First-principles data

* CoPt(NH₃)₄(C₂O₄)₂·4H₂O (I222): r2SCAN+U+rVV10 average atomic basin volume of nitrogen from Bader analysis 14.8 Å³, average atomic basin volume of hydrogen from Bader analysis 2.5 Å³, average atomic basin volume of cobalt from Bader analysis 9.2 Å³, average atomic basin volume of platinum from Bader analysis 24.4 Å³, average atomic basin volume of carbon from Bader analysis 5.4 Å³, average atomic basin volume of oxygen from Bader analysis 17.4 Å³
* InSiTe₃ (P3̄1m), under biaxial strain of +2.4% in the (0001) plane: LDA strain energy Es 9.510 meV atom⁻¹, direction-averaged in-plane stress σip (positive for tension) 2.098 GPa
* GaInAs₂ (P4/nmm): r2SCAN+SOC atomic volume 22.0 Å³/atom
* VLi₂I₄ (Cmmm): r2SCAN+U+rVV10 magnitude of the spin contribution to the vanadium magnetic moment in the presence of SOC 2.71 Bohr magnetons
* AlLi₂H₅ (Cmcm): r²SCAN c-axis hole effective mass 0.71 m_0, b-axis hole effective mass 1.6 m_0, hole effective mass along the a axis 8.2 m_0
* InAlFe₃Si₃ (P1̄), under biaxial strain of -2% in the (001) plane: HSE06 (remark: doubtful: two programs disagree under PBEsol) strain energy Es 12.85 meV atom⁻¹
* TlRbFr₂Cl₆ (Fm3̄m): r2SCAN + spin-orbit coupling spin-orbit-induced spin splitting in the valence band 0.00 meV, α (VB spin splitting) 0.00 eV Å, conduction-band spin splitting Δc 0.00 meV, coefficient α of the linear-in-k spin splitting in the conduction band 0.00 eV Å
* K2NaCrH6 (Fm-3m), neutral Cr interstitial, 30-atom cell: TASK (remark: doubtful: the cell, or its vacuum, may be too small for this result) calculated E_LUMO − E_HOMO 0.000 eV
* AgZn₅ (P4/mmm): MACE-MPA-0 (machine-learned potential) lowest q = 0 optical phonon frequency ν_opt (minus sign if imaginary) 39.63 cm⁻¹
* NpTh₂BaN₅ (Immm): r²SCAN m*_DOS (electrons) 0.98 m_0, effective density of states at the conduction band edge at 300 K 2.4e+19 per cm³, energy separation to the next conduction band of the same spin 0.25 eV, effective mass (holes) 1.9 m_0, hole density-of-states effective mass 3.1 m_0, effective density of states in the valence band at 300 K 1.4e+20 per cm³
* ZrHf₂Mg₃N₆ (C2/m): PBEsol calculated Eg 1.08 eV
* Ni3Si (Pmmn): r²SCAN (remark: metallic, and in good metals electrons carry most of the heat) bulk/shear modulus ratio 5.44, longitudinal wave velocity 6.06 km s⁻¹, shear wave velocity 2.33 km s⁻¹, average elastic wave velocity vm 2.64 km s⁻¹, θ_Debye 360 K, amorphous limit of the lattice thermal conductivity 1.2 W/(m K)